DFT results

With r²SCAN with HSE06 band edges, we obtain for Ta2C on Ge(110) (remark: this method failed its lab check) an electron barrier of 0.29 eV and a hole barrier of 0.37 eV.

Calculations on Pd12MnY3 (P4/mmm) with r2SCAN yield a mean Bader charge (Y) of 1.74 e, a mean Bader charge (Mn) of 0.96 e and a mean Bader charge (Pd) of -0.51 e.